DFT results

DFT-r2SCAN run on LaLuMgIn (F-43m) finished: density = 6.77 g/cc, energy relative to competing phases = 49 meV atom⁻¹, atomisation energy per atom = 3.45 eV atom⁻¹, density of states at the Fermi energy = 0.70 per eV per atom
DFT-r2SCAN run on a-Au35Ta56Ti9 (remark: a learned potential made the glass; some cells are partly ordered) finished: density = 16.0 g/cc
DFT-r2SCAN run on C3Nb2Zr2 (No. 12) finished: density = 6.95 g/cc, energy relative to competing phases = -7 meV atom⁻¹, atomisation energy per atom = 7.56 eV atom⁻¹, density of states at the Fermi energy = 0.30 per eV per atom
HSE06+D3 run on C4H6O2Se2 (No. 2) finished: density = 2.448 g/cc, average nearest-neighbour interatomic distance = 1.224 angstrom, a = 5.624 angstrom, cell length b = 5.903 angstrom, c-axis lattice parameter = 10.64 angstrom, average Se-site bond length (first coordination sphere) = 1.962 angstrom
DFT-r2SCAN run on Co3NiSi8 (Pm-3m), +1.5% biaxial strain in the (110) plane finished: density = 4.979 g/cc, average nearest-neighbour interatomic distance = 2.307 angstrom, shortest bond length from Co to its first coordination sphere = 2.303 angstrom, longest Co bond length in the first coordination shell = 2.321 angstrom, ε⊥ (normal to the (110) plane) = -1.291 %
r2SCAN+rVV10 run on Nb3Rh2As2 (Pnma) finished: density = 9.58 g/cc, energy relative to competing phases = 73 meV atom⁻¹, atomisation energy per atom = 6.07 eV atom⁻¹, density of states at the Fermi energy = 0.57 per eV per atom
r2SCAN+rVV10 run on melt-quenched amorphous Hf0.82Zr0.18O2 (remark: a learned potential made the glass) finished: density = 8.80 g/cc
DFT-r2SCAN run on GaPaRu2 (No. 123) finished: density = 12.58 g/cc, energy relative to competing phases = -70 meV atom⁻¹, atomisation energy per atom = 6.09 eV atom⁻¹, density of states at the Fermi energy = 0.22 per eV per atom
DFT-r2SCAN run on BaCr2Nd2O7 (No. 139) finished: density = 6.97 g/cc, energy relative to competing phases = -29 meV atom⁻¹
DFT-r2SCAN run on N5SrVZr2 (No. 36) finished: density = 5.27 g/cc, energy relative to competing phases = 97 meV atom⁻¹, atomisation energy per atom = 6.09 eV atom⁻¹
DFT-r2SCAN run on ScSe4Y4 (No. 87) finished: density = 5.34 g/cc
r2SCAN+rVV10 run on BiCuO4Ti (No. 99) finished: density = 5.95 g/cc, energy relative to competing phases = 160 meV atom⁻¹, atomisation energy per atom = 5.20 eV atom⁻¹
r2SCAN+rVV10 run on melt-quenched amorphous Ga0.46Zn0.32Mg0.22O1.23 (remark: a learned potential made the glass) finished: density = 4.806 g/cc, modulus of elasticity = 99.359 GPa, mean cation coordination number = 4.351, average distance between bonded atoms = 1.943 angstrom, formation energy E_f = -2.052 eV atom⁻¹
DFT-r2SCAN run on Ag2AlBa (No. 166) finished: density = 5.865 g/cc, average nearest-neighbour interatomic distance = 2.876 angstrom, a = 4.629 angstrom, c-axis lattice parameter = 17.40 angstrom, mean Ag-site bond distance (CN = 6) = 2.772 angstrom
DFT-r2SCAN run on PdRe4Ta2Ti3 (No. 123) finished: density = 14.46 g/cc, energy relative to competing phases = 35 meV atom⁻¹, atomisation energy per atom = 6.93 eV atom⁻¹, density of states at the Fermi energy = 0.38 per eV per atom
r2SCAN+rVV10 run on Bi2Ga4O10 (No. 14) finished: density = 7.12 g/cc, energy relative to competing phases = 45 meV atom⁻¹, atomisation energy per atom = 4.59 eV atom⁻¹